With PBE+D3(BJ), we obtain for ordered HfNCl0.5Br0.5 [Pmm2, No. 25] a unit cell volume (6 atoms) of 120.4 Å³. With PBE, we obtain for ordered MnSe0.5Te0.5 [P2/m, No. 10] a unit cell volume of 87.78 Å³ and a number of atoms in the cell of 4. With optB88-vdW, we obtain for BiTi6S13Cl [R3] a unit cell volume (hexagonal axes) of 1422 Å³, a number of atoms in the cell of 63 and a volume per atom of 22.57 Å³. With PET-OMat-S (machine-learned potential), we obtain for CsCuI3 [P6_3/mmc, No. 194] a unit cell volume of 387.6 Å³, a number of formula units Z of 2 and a volume per atom of 38.76 Å³. With vdW-DF-C09, we obtain for BaSrIrNiO6 [F-43m] a unit cell volume (Z = 4) of 495.0 Å³. Calculations on Ho2PdO4 [Cmce] with r2SCAN yield a unit cell volume (Z = 4) of 361.8 Å³ and a volume per atom of 12.92 Å³. With N12, we obtain for PtCu3 [C2/m, No. 12] a unit cell volume of 100.8 Å³ and a number of atoms in the cell of 8. Calculations on Mn2FeSbO6 [R3, No. 146] with r2SCAN yield a unit cell volume (hexagonal axes) of 336.6 Å³, a number of atoms in the cell of 30 and a volume per atom of 11.22 Å³. Calculations on Ba2LuZrHO5 [Pmma, No. 51] with r2SCAN yield a unit cell volume (20 atoms) of 303.0 Å³. Calculations on Li2AgF5 [C2/m] with r2SCAN yield a unit cell volume (16 atoms) of 216.3 Å³ and a volume per atom of 13.52 Å³. Calculations on CaTa2O6 [P-31m] with r2SCAN yield a unit cell volume of 119.6 Å³, a number of atoms in the cell of 9 and a volume per atom of 13.29 Å³. Calculations on Rb5CuBiP [R3m, No. 160] with SevenNet-l3i5 (machine-learned potential) yield a unit cell volume (hexagonal axes) of 952.0 Å³, a number of atoms in the cell of 24 and a volume per atom of 39.67 Å³. With r2SCAN, we obtain for Ca2CdSb2 [Cmc2_1, No. 36] a unit cell volume of 602.5 Å³ and a number of atoms in the cell of 20. With HSE06+D3, we obtain for ordered In0.5Al0.25Ga0.25S0.5Se0.5 [Pm, No. 6] a unit cell volume (8 atoms) of 208.2 Å³ and a volume per atom of 26.03 Å³. Calculations on Sc4Mo4B5C [P1] with PET-OMAD-S (machine-learned potential) yield a unit cell volume of 191.8 Å³ and a number of atoms in the cell of 14. With PET-OMat-S (machine-learned potential), we obtain for YAu [Cmcm, No. 63] a unit cell volume of 192.3 Å³ and a number of formula units Z of 4. Calculations on MnFe3Co [Cm] with MEAM (force field) yield a unit cell volume (10 atoms) of 116.4 Å³. Calculations on NiAl2S4 [P-3m1, No. 164] with r2SCAN+rVV10 yield a unit cell volume of 135.3 Å³, a number of atoms in the cell of 7 and a volume per atom of 19.33 Å³. With PBE, we obtain for KNbAs2 [I-42d, No. 122] a unit cell volume of 562.2 Å³, a number of atoms in the cell of 16 and a volume per atom of 35.14 Å³. Calculations on Ba2Te7O16 [C2, No. 5] with PBE0 yield a unit cell volume of 928.0 Å³, a number of formula units Z of 2 and a volume per atom of 18.56 Å³. Calculations on TiAl [P-6m2] with LDA yield a unit cell volume of 31.31 Å³, a number of atoms in the cell of 2 and a volume per atom of 15.66 Å³. Calculations on RuIr [P-6m2] with r2SCAN yield a unit cell volume of 27.70 Å³ and a number of formula units Z of 1. Calculations on NbC [P-6m2, No. 187] with PBE yield a unit cell volume (Z = 1) of 23.23 Å³. Calculations on Ta6Cu3Ag [Amm2, No. 38] with r2SCAN yield a unit cell volume (20 atoms) of 321.3 Å³. Calculations on Nb3MoCrN5 [P3m1, No. 156] with PBEsol yield a unit cell volume of 99.93 Å³ and a number of atoms in the cell of 10. Calculations on HgZn7S7Se [P3m1, No. 156] with Stillinger-Weber (force field) yield a unit cell volume of 331.1 Å³ and a number of formula units Z of 1. Calculations on BaRhAl2 [R-3m] with AM05 yield a unit cell volume (hexagonal axes, Z = 3) of 287.6 Å³. Calculations on CaIrIn4 [Pmma, No. 51] with r2SCAN yield a unit cell volume (Z = 2) of 279.0 Å³. Calculations on ThP2O7 [R-3m, No. 166] with r2SCAN yield a unit cell volume (hexagonal axes, Z = 3) of 578.7 Å³. With BEEF-vdW, we obtain for TiAlH6 [R-3, No. 148] (remark: doubtful: it relaxed to a cell whose proportions differ from the given one's by over 8%) a unit cell volume (hexagonal axes) of 213.6 Å³, a number of atoms in the cell of 24 and a volume per atom of 8.900 Å³. Calculations on Ti2MnRh [Fm-3m, No. 225] with r2SCAN yield a unit cell volume (16 atoms) of 221.1 Å³. Calculations on CsRbPdH4 [P-4n2, No. 118] with mBEEF yield a unit cell volume (14 atoms) of 336.0 Å³ and a volume per atom of 24.00 Å³.